Simulation summary

With hybrid DFT (HSE06), we obtain for a Eu_La center in T′-CuLa2O4 (I4/mmm) (1/10 substitution) a density of states N(E) averaged over approximately E_F ± 0.4 eV of 0.000 states/eV per atom, a total magnetic moment per cell of 3 μB and a maximum local spin moment of 5.969 μB.